Calculated properties

According to r2SCAN+rVV10, La3YTe6 (P21/c) has a nearest-neighbour Y–Te distance of 3.01 Å and a nearest-neighbour La–Te distance of 3.14 Å.

According to HSE06+SOC, AgScS2 (P-3m1, no. 164) has a thermoelectric power of the undoped crystal at 900 K of 169 μV K⁻¹.

At the r2SCAN level, Cu3Ta2O8 (P-1, no. 2) shows a maximum local magnetic moment of 0.68 Bohr magnetons, a saturation magnetic polarisation Js of 0.00 T and an energetic preference for ferromagnetism over the lowest-lying alternative ordering of -9 meV per magnetic atom.

According to r2SCAN, Sr2H3Br (P-3m1, no. 164) has a lowest zone-center optical phonon frequency (negative if imaginary) of 87.38 cm-1, a one-third of the trace of the high-frequency dielectric tensor of 3.889 and a n∞ (orientational average) of 1.972.

At the HLE17 level, a Sb atom occupying a Se lattice site (Sb_{Se}) in a sheet of HgTeSe2 (1 in 24) shows a net magnetic moment of the simulation cell (spin only) of 1 Bohr magnetons and a maximum local spin moment of 0.102 Bohr magnetons.

According to PBEsol, Zr10AgAu (C2/m, no. 12) has a lowest zone-center optical phonon frequency (negative if imaginary) of -29.33 cm-1.

According to r2SCAN+rVV10, C32H26F10N2O4 (P-1, no. 2) has a nitrogen 2p occupation number per atom of 3.5, a DOS-weighted average of E − E_VBM over occupied N 2p states of -5.83 eV, a fluorine 2p occupation number per atom of 5.2 and a DOS-weighted average of E − E_VBM over occupied F 2p states of -6.36 eV.

At the r2SCAN+rVV10 level, orthorhombic silicon diphosphide (Pbam, no. 55) shows a Si-projected mean phonon frequency of 356 cm-1 and a P-projected mean phonon frequency of 294 cm-1.

At the r2SCAN with hybrid band edges level, a 4H-SiC channel with a Ti0.7Mg0.3O1.7 dielectric (remark: a learned potential made the glass; this method failed a lab check: barrier for electrons) shows a conduction band discontinuity (barrier for electrons) of -0.212 eV.

At the r2SCAN level, NaNi4Cd8 (I4/mmm, no. 139) shows a crystal density of 8.32 g cm⁻³, an energy relative to competing phases of 35 meV per atom, a cohesive energy of 2.20 eV atom⁻¹ and a density of states at the Fermi level of 0.41 per eV per atom.

At the r2SCAN+rVV10 level, Ag5GeTe6 (C2/m, no. 12) shows an occupied Te 5s band center relative to the Fermi level of -11.37 eV, a tellurium 5p occupation number per atom of 4.4 and an occupied Te 5p band center relative to the Fermi level of -2.91 eV.

Experimentally, PdBi (P63/mmc) has a density of 11.88 g/cm³ (sobolevskite, X-ray density). According to r2SCAN, PdBi (P6_3/mmc, no. 194) has a rigidity modulus of 26.0 GPa, a Young's modulus (Y) of 71.7 GPa, a Poisson coefficient of 0.38, a crystal density of 11.6 g cm⁻³, an inverse volume compressibility of 99.9 GPa and a universal anisotropy of 0.92.

According to r2SCAN, FeCo7 (P4/mmm, no. 123) has a mean Bader atomic volume of iron of 10.6 Å³ and a mean Bader atomic volume of cobalt of 11.0 Å³.

As measured, Au2Pb (Fd-3m) has a band gap of 0 eV (a metal, no gap). According to HSE06, cubic Laves phase Au2Pb has a computed Eg of 0.0 eV.

At the r2SCAN+rVV10 level, amorphous Si21Ge8Te52Se19 (remark: a learned potential made the glass) shows a mass per unit volume of 4.545 g cm⁻³, a Young's modulus (Y) of 17.164 GPa, a ⟨CN⟩ of 2.610, an avg. bond length of 2.526 Å and a ΔEf of -0.076 eV atom⁻¹.

At the r2SCAN level, HfRhIrSn (F-43m, no. 216) shows a σ_abs/V for a small spherical nanoparticle in water at λ = 400–700 nm of 8.7 μm²/μm³ and a σ_abs/V for a small spherical nanoparticle in water at λ = 700–1350 nm of 8.7 μm²/μm³.

At the r2SCAN+rVV10 level, La2InBi4 (P-4m2, no. 115) (remark: metallic, and in good metals electrons carry most of the heat) shows a B/G of 1.94, a vl of 3.08 km/s, a speed of sound (transverse waves) of 1.70 km/s, an average elastic wave velocity vm of 1.90 km/s, a θD of 177 K and a lower limit of lattice thermal conductivity of 0.35 W/mK.

According to r2SCAN+rVV10 with HSE06 band edges, P63mc BeO(10-10) on Pmc21 AlInN2(110) [wurtzite (10-10)] has a VBO (BeO − AlInN2) of -2.72 eV and a CBO (BeO − AlInN2) of 4.36 eV.

According to r2SCAN, Sc4HfN4 (I4/m) has a scandium 3d occupation number per atom of 1.6, an occupied Sc 3d band center relative to the Fermi level of -3.34 eV, a hafnium 5d occupation number per atom of 2.5, an occupied Hf 5d band center relative to the Fermi level of -3.22 eV, a nitrogen 2p occupation number per atom of 4.2 and an occupied N 2p band center relative to the Fermi level of -4.33 eV.

According to Boltzmann equation in r2SCAN+U, with Ga's mass set to 54.9, wolframite-type gallium tantalate (temperature: 300, grain: 50, mass of: Ga, mass: 54.9) has an average lattice thermal conductivity for a grain size of 50 nm at 300 K (BTE, r2SCAN+U, atomic mass of one element changed) of 5.26 W/mK.

According to r2SCAN+rVV10, BaCdSbCl (P4/nmm) has a me* of 0.19 m₀.

At the HSE06 level, a TlCdInBr6(11-20) slab (P312, no. 149) (14.0 Å film) shows a surface ionization energy of 7.7 eV.

At the PBEsol level, Cr4Ru (I4/m, no. 87) shows a mean atomic volume of 12 Å³ per atom.

According to r2SCAN, a Sr2YInS5(010) slab (Cmc2_1, no. 36) (S termination above In, from the bulk band edges) has a surface ionization energy of 6.4 eV.